When B2 BaTe is calculated with HSE06 hybrid DFT, the unit-cell volume is 75.34 Å³ and the number of atoms in the cell is 2.